DFT results

perovskite CaTcO3, at 300 K by r2SCAN meta-GGA -> lattice thermal conductivity (a) 9.1 W/(m K), lattice thermal conductivity (b) 8.8 W/(m K), lattice thermal conductivity (c) 8.8 W/(m K)
orthorhombic Ca2ZnP2 (calcium zinc phosphide) (Cmc2_1), at 600 K by r2SCAN meta-GGA -> lattice thermal conductivity (a) 2.1 W/(m K), lattice thermal conductivity (b) 1.1 W/(m K), lattice thermal conductivity (c) 1.5 W/(m K)
Sr3(BO3)P (P63/mmc), at 300 K by r2SCAN meta-GGA -> lattice thermal conductivity 3.0 W/(m K), isotopically pure lattice thermal conductivity 3.1 W/(m K), lattice thermal conductivity in 100 nm grains 2.1 W/(m K), lattice thermal diffusivity 1.8 mm²/s, isochoric heat capacity 1.69 MJ/(m³ K), heat capacity weighted anharmonic linewidth percent of frequency 2.3
monoclinic Sm4N2S3 (C2/m), at 300 K by r2SCAN meta-GGA -> lattice thermal conductivity (a) 5.1 W/(m K), lattice thermal conductivity (b) 11 W/(m K), lattice thermal conductivity (c) 5.8 W/(m K)